First-principles data

Q: What does r²SCAN+rVV10, from the optical spectrum give for Lu3H4Br2 (P-3m1)?
A: The free-carrier plasma energy is 2.34 eV.